First-principles data

Sc2SbSe [P-6m2] | PBEsol (remark: without LO-TO splitting) | maximum zone-center phonon frequency (no LO-TO splitting) 271 cm-1
In4Ni3Cu [Im-3m] | HSE12 (remark: without LO-TO splitting) | maximum zone-center phonon frequency (no LO-TO splitting) 199 cm-1
Fe4PtCo4 [I4/mmm] | MACE-MPA-0 (machine-learned potential) (remark: without LO-TO splitting) | maximum zone-center phonon frequency (no LO-TO splitting) 239 cm-1
BiCd2SbO6 [R-3] | LDA (remark: without LO-TO splitting) | maximum zone-center phonon frequency (no LO-TO splitting) 619 cm-1
ordered Ba0.2Sr0.8S [Immm] | r2SCAN+rVV10 (remark: without LO-TO splitting) | maximum zone-center phonon frequency (no LO-TO splitting) 263 cm-1
ScO2 (scandium dioxide) [C2/m], +1.5% uniaxial strain along [100] | PET-OMat-S+D3(BJ) (machine-learned potential) (remark: without LO-TO splitting) | maximum zone-center phonon frequency (no LO-TO splitting) 916 cm-1
AgRu2P4O14 [P-1] | PBEsol+U (remark: without LO-TO splitting) | maximum zone-center phonon frequency (no LO-TO splitting) 1173 cm-1
RuOF [P42/m] | r²SCAN (remark: without LO-TO splitting) | maximum zone-center phonon frequency (no LO-TO splitting) 759 cm-1